{"formula": "In9Cu2Ca", "sg": "I41/amd, tetragonal", "xc": "DFT (r2SCAN)", "width of hyperbolic range [eV]": 0.00, "mean interband ε2 from 800 to 2500 nm": 92}
{"formula": "SrIn4Ga3", "sg": "P4/mmm", "xc": "DFT (r2SCAN)", "width of hyperbolic range [eV]": 0.00, "mean interband ε2 from 800 to 2500 nm": 43}
{"formula": "AgRuSr2N", "sg": "P4/mmm, tetragonal", "xc": "DFT (r2SCAN)", "width of hyperbolic range [eV]": 0.00, "mean interband ε2 from 800 to 2500 nm": 21}
{"formula": "Al4AuSc5", "sg": "P4/mmm, tetragonal", "xc": "DFT (r2SCAN)", "width of hyperbolic range [eV]": 0.00, "mean interband ε2 from 800 to 2500 nm": 30}
{"formula": "Y2Au2Al3", "sg": "C2/m", "xc": "DFT (r2SCAN)", "width of hyperbolic range [eV]": 0.00, "mean interband ε2 from 800 to 2500 nm": 45}
{"formula": "Pd6BiSb2", "sg": "P-62m", "xc": "DFT (r2SCAN)", "width of hyperbolic range [eV]": 0.00, "mean interband ε2 from 800 to 2500 nm": 27}
{"formula": "Pt5Sc4Sr", "sg": "P4/mmm, tetragonal", "xc": "DFT (r2SCAN)", "width of hyperbolic range [eV]": 0.00, "mean interband ε2 from 800 to 2500 nm": 30}
{"formula": "Al2AuBa2", "sg": "C2/c, monoclinic", "xc": "DFT (r2SCAN)", "width of hyperbolic range [eV]": 0.00, "mean interband ε2 from 800 to 2500 nm": 26}
{"formula": "Zn5Pd4Ni", "sg": "P4/mmm, tetragonal", "xc": "DFT (r2SCAN)", "width of hyperbolic range [eV]": 0.00, "mean interband ε2 from 800 to 2500 nm": 18}
{"formula": "Ca2BN2", "sg": "I4/mmm, tetragonal", "xc": "DFT (r2SCAN)", "width of hyperbolic range [eV]": 0.19, "mean interband ε2 from 800 to 2500 nm": 5.7}
{"formula": "Ga8ZnAg2", "sg": "C2/m, monoclinic", "xc": "DFT (r2SCAN)", "width of hyperbolic range [eV]": 0.00, "mean interband ε2 from 800 to 2500 nm": 73}
{"formula": "CdHg2", "sg": "I4/mmm, tetragonal", "xc": "DFT (r2SCAN)", "width of hyperbolic range [eV]": 0.00, "mean interband ε2 from 800 to 2500 nm": 38}
{"formula": "PtIn3Ga", "sg": "C2/m", "xc": "DFT (r2SCAN)", "width of hyperbolic range [eV]": 0.00, "mean interband ε2 from 800 to 2500 nm": 60}
{"formula": "PdCu2Se4", "sg": "Imma, orthorhombic", "xc": "DFT (r2SCAN)", "width of hyperbolic range [eV]": 0.00, "mean interband ε2 from 800 to 2500 nm": 33}
{"formula": "YLa2CaSe4", "sg": "P2/m, monoclinic", "xc": "r²SCAN+rVV10", "width of hyperbolic range [eV]": 0.00, "mean interband ε2 from 800 to 2500 nm": 7.5}
{"formula": "Sn3InAu4Ba2", "sg": "P-4m2, tetragonal", "xc": "DFT (r2SCAN)", "width of hyperbolic range [eV]": 0.00, "mean interband ε2 from 800 to 2500 nm": 25}
{"formula": "Ag2Zr", "sg": "P6/mmm, hexagonal", "xc": "DFT (r2SCAN)", "width of hyperbolic range [eV]": 0.00, "mean interband ε2 from 800 to 2500 nm": 21}
{"formula": "Pd5MgP", "sg": "P4/mmm, tetragonal", "xc": "DFT (r2SCAN)", "width of hyperbolic range [eV]": 0.00, "mean interband ε2 from 800 to 2500 nm": 33}
{"formula": "LaAg10Al2", "sg": "Fmmm", "xc": "DFT (r2SCAN)", "width of hyperbolic range [eV]": 0.00, "mean interband ε2 from 800 to 2500 nm": 56}
{"formula": "Nb8Ta", "sg": "I4/mmm, tetragonal", "xc": "DFT (r2SCAN)", "width of hyperbolic range [eV]": 0.00, "mean interband ε2 from 800 to 2500 nm": 9.5}
{"formula": "Cu6La2Ba", "sg": "P6/mmm, hexagonal", "xc": "DFT (r2SCAN)", "width of hyperbolic range [eV]": 0.00, "mean interband ε2 from 800 to 2500 nm": 35}
{"formula": "GaRhNi2", "sg": "P4/mmm, tetragonal", "xc": "DFT (r2SCAN)", "width of hyperbolic range [eV]": 0.00, "mean interband ε2 from 800 to 2500 nm": 38}
{"formula": "Zr2AuO2", "sg": "I4/mmm, tetragonal", "xc": "DFT (r2SCAN)", "width of hyperbolic range [eV]": 0.00, "mean interband ε2 from 800 to 2500 nm": 19}
{"formula": "Ba2Cu4Zn5", "sg": "C2/m", "xc": "DFT (r2SCAN)", "width of hyperbolic range [eV]": 0.00, "mean interband ε2 from 800 to 2500 nm": 50}
{"formula": "Sc3P", "sg": "Pnma", "xc": "DFT (r2SCAN)", "width of hyperbolic range [eV]": 0.00, "mean interband ε2 from 800 to 2500 nm": 32}
{"formula": "PdNi3Sr2Sb4", "sg": "P-4m2, tetragonal", "xc": "DFT (r2SCAN)", "width of hyperbolic range [eV]": 0.00, "mean interband ε2 from 800 to 2500 nm": 29}
{"formula": "Sc6Ni2Si", "sg": "Immm", "xc": "DFT (r2SCAN)", "width of hyperbolic range [eV]": 0.00, "mean interband ε2 from 800 to 2500 nm": 40}
{"formula": "Ga7Ag2Pd2", "sg": "C2/m, monoclinic", "xc": "DFT (r2SCAN)", "width of hyperbolic range [eV]": 0.00, "mean interband ε2 from 800 to 2500 nm": 65}